First-principles data

## NaCuO$_2$ (#227)
r2SCAN+U results
magnetic moment: 2.0 μB per formula unit

## CoAl$_2$ (#225)
DFT (r2SCAN) results
magnetic moment: 0.00 μB per formula unit

## Ti$_4$C$_3$N (#166)
DFT (LDA) results
magnetic moment: 0.00 μB per formula unit

## Fe$_2$Pt$_3$Pd$_7$ (#12)
PBEsol+SOC results
remark: another spin order may be lower
magnetic moment: 8.93 μB per formula unit